Simulation summary

## Ag$_2$ZnSnS$_4$ (silver zinc tin sulfide) (No. 7), +0.75% equibiaxial strain in (001)
HSE06 results
remark: without LO-TO splitting
highest Γ-point phonon frequency: 356 1/cm

## AcPaPt$_2$Ge$_2$ (actinium protactinium platinum germanide) (No. 164)
HSE06 results
calculated band gap E$_g$: 0.00 eV

## NaIO$_2$F$_2$(110) surface (No. 63), half a layer of Na termination above F
r2SCAN results
surface formation energy: 0.40 J/m2

## Sr3WN4 (Pmn21), Nb on W's site
DD-RSH-CAM results
(3+/2+) defect level below the bottom of the conduction band: 3.58 eV
(2+/0) defect level above the top of the valence band: 0.90 eV
(2+/0) defect level below the bottom of the conduction band: 2.91 eV
(0/−) defect level above the top of the valence band: 1.29 eV
(0/−) defect level below the bottom of the conduction band: 2.53 eV

## BaAcF$_5$ (barium actinium fluoride) (No. 15)
r2SCAN results
5p-projected electron count per Ba site in the occupied bands: 5.9
Ba 5p-band center vs. VBM (occupied states): -8.54 eV
6d-projected electron count per Ac site in the occupied bands: 0.9
Ac 6d-band center vs. VBM (occupied states): -1.77 eV
5f-projected electron count per Ac site in the occupied bands: 0.4
Ac 5f-band center vs. VBM (occupied states): -1.24 eV

## C21H15ClO (Cc)
r2SCAN + spin-orbit coupling results
VB spin splitting: 0.00 meV
SOC-induced conduction-band spin splitting: 0.00 meV

## Sc(IO$_3$)$_3$ (No. 148)
r2SCAN + spin-orbit coupling results
VB spin splitting: 0.00 meV
linear-in-k valence-band spin-splitting parameter: 0.00 eV Å
SOC-induced conduction-band spin splitting: 0.00 meV
conduction-band spin-splitting constant α: 0.00 eV Å

## Chevrel-phase Mo$_3$Te$_4$
r2SCAN+rVV10 results
crystal density: 7.40 g cm⁻³
E$_{hull}$ (compound itself excluded from the hull): -29 meV/atom
cohesive energy of the solid: 4.29 eV/atom
N(E$_F$): 0.37 per eV per atom

## SrYAuS$_3$ (strontium yttrium gold sulfide) (No. 63)
HSEsol results
calculated band gap E$_g$: 2.49 eV

## FrAgSnCl$_4$F$_2$ (No. 5)
HSE06 results
mean atomic volume: 31.1 Å3/atom

## a-Si$_{0.871}$C$_{0.054}$N$_{0.075}$:H (7 at.% H, mass density 2.258 g cm⁻³)
r2SCAN+rVV10 results
remark: a learned potential made the glass
harmonic vibrational heat capacity per unit mass at 100 K: 0.285 J/(g K)
harmonic vibrational heat capacity per unit mass at 150 K: 0.457 J/(g K)
harmonic vibrational heat capacity per unit mass at 200 K: 0.589 J/(g K)
harmonic vibrational heat capacity per unit mass at 250 K: 0.684 J/(g K)
harmonic vibrational heat capacity per unit mass at 300 K: 0.753 J/(g K)
harmonic vibrational heat capacity per unit mass at 400 K: 0.840 J/(g K)

## ScMg$_6$Zr intermetallic (No. 123)
r2SCAN results
principal component of the electric field gradient at the scandium site: 0.23 ×10²¹ V/m²
EFG asymmetry parameter η at the Sc site: 0.00
abs(C$_Q$) for Sc: 1.23 MHz
highest nuclear quadrupole resonance frequency of scandium: 0.264 MHz
principal component of the electric field gradient at the zirconium site: -1.80 ×10²¹ V/m²
EFG asymmetry parameter η at the Zr site: 0.00

## PuTe (Fm-3m)
r2SCAN+rVV10 results
real part of the dielectric constant at a wavelength of 633 nm: 2.0
Im(ε) at 633 nm: 5.3

## KAgHfTe$_2$Se (No. 11)
r2SCAN+rVV10 results
enthalpy of formation: -1.04 eV/atom

## Ca$_5$Pt$_4$Au intermetallic (No. 123)
r2SCAN results
reflectance (λ = 450 nm): 59 %
reflectance (λ = 550 nm): 70 %
reflectance (λ = 633 nm): 74 %
reflectance (λ = 650 nm): 75 %

## amorphous Sn39Zn39Ga22 oxide
r2SCAN+rVV10 results
remark: a learned potential made the glass
volumetric mass density: 6.06 g cm⁻³

## BaPbGa$_4$O$_8$ (barium lead gallium oxide) (No. 44)
r2SCAN shifted to the HSE06 gap results
direct absorption edge (α = 1 μm⁻¹): 4.94 eV
calculated absorption onset energy minus bandgap: 0.19 eV
direct absorption edge (α = 10 μm⁻¹): 4.97 eV
linear absorption coefficient (direct transitions, 589 nm): 0.00 per μm
ideal PCE at 0.5 μm absorber thickness (direct transitions only): 0.0 %

## SrLa2Pd9 (R-3m)
r2SCAN results
5d-projected electron count per La site in the occupied bands: 2.0
occupied La 5d band center relative to the Fermi level: -2.85 eV
4f-projected electron count per La site in the occupied bands: 0.2
occupied La 4f band center relative to the Fermi level: -2.30 eV
4d-projected electron count per Pd site in the occupied bands: 9.4
occupied Pd 4d band center relative to the Fermi level: -2.70 eV

## CrRu$_6$Ga$_5$ intermetallic (No. 65)
r2SCAN results
d$_{NN}$(Ru–Ga): 2.56 Å
d$_{NN}$(Cr–Ru): 2.61 Å

## Cs2ZnSi (Cmcm), -2% biaxial strain in the (001) plane
r2SCAN results
hole eff. mass (directional harmonic avg.): 0.552 m_0
elastic strain energy: 2.699 meV/atom
direction-averaged in-plane stress σ$_{ip}$ (positive for tension): -0.592 GPa

## rocksalt ScN, +1.5% equibiaxial strain in (110)
PET-OMat-S (machine-learned potential) results
minimum optical phonon frequency ω$_{min}$ at the Γ point (imaginary modes negative): 226.9 1/cm

## Zr$_5$AuIn$_4$ intermetallic (No. 123)
r2SCAN results
G-modulus: 53.7 GPa
Young's modulus: 138 GPa
Poisson's ratio ν: 0.28
crystal density: 8.62 g cm⁻³
B: 106 GPa
universal anisotropy: 0.71

## LiAlAs$_2$O$_7$ (No. 5), at 300 kelvin
r2SCAN results
κ$_L$ along a: 5.0 W m-1 K-1
lattice thermal conductivity along the b axis: 4.5 W m-1 K-1
κ$_L$ along c: 6.0 W m-1 K-1

## YScCF2 (P3m1)
r2SCAN results
maximum Pockels coefficient r$_{max}$: 4.10 pm/V
maximum n³r: 79.3 pm/V
maximum n³r/ε with ε along the applied field: 2.69 pm/V